Computed values

Calculations on AgAlTeS [Cc] with r2SCAN+rVV10 yield a cell volume V (16 atoms) of 403.7 Å³ and a volume per atom of 25.23 Å³.